Calculated properties

monoclinic CaV2O6 (space group #12)
functional: hybrid DFT (HSE06)
calculated Eg^dir: 4.53 eV

rhombohedral SbGaAs2 (space group #160)
functional: DFT (PBE)
remark: without LO-TO splitting
highest Γ-point phonon frequency: 262 cm-1